r²SCAN+rVV10 predicts that monoclinic Tl2CdO2Cl4 (C2/m) has a total magnetic moment per formula unit of 0.00 μB.
LDA gives orthorhombic Ti5Ni4Pd2Al (Imm2) a total magnetic moment per formula unit of 0.00 μB.
r2SCAN gives Ir4BeSi2 (Pnma) a total magnetic moment per formula unit of 0.00 μB.
r²SCAN+rVV10 predicts that cubic CaY7Bi2Se6 (Fm-3m) has a total magnetic moment per formula unit of 0.00 μB.
r2SCAN gives hexagonal magnesium boronitride (Mg3BN3) (P63/mmc) a total magnetic moment per formula unit of 0.00 μB.
r2SCAN gives K2MnP (P4/nmm) a total magnetic moment per formula unit of 0.00 μB.
PBEsol+U predicts that GdYIr3Ga (R3m) has a total magnetic moment per formula unit of 7.13 μB.
r2SCAN gives tetragonal V2GaSn (I4/mmm) a total magnetic moment per formula unit of 0.00 μB.
r2SCAN predicts that tetragonal Co3PdNi2 (P4/mmm) (remark: another spin order may be lower) has a total magnetic moment per formula unit of 7.58 μB.
r²SCAN+rVV10 predicts that rhombohedral Mn2SbBr (R3m) has a total magnetic moment per formula unit of 0.01 μB.
rev-vdW-DF2 predicts that rhombohedral ThPI (R-3m) has a total magnetic moment per formula unit of 0.00 μB.
HSE06 predicts that tetragonal Co2Ni2GeSi (P4mm) (remark: another spin order may be lower) has a total magnetic moment per formula unit of 3.30 μB.
PBE gives TiNb2Sn (P42/mmc) a total magnetic moment per formula unit of 0.27 μB.
HSEsol gives alabandite (manganous sulfide) (remark: in its own antiferromagnetic order) a total magnetic moment per formula unit of 0.00 μB.
HSE06 gives CuCrTe2 (Cm) (remark: not the ground state) a total magnetic moment per formula unit of 0.00 μB.
r2SCAN gives Li2HgAl2S5 (Cm) a total magnetic moment per formula unit of 0.00 μB.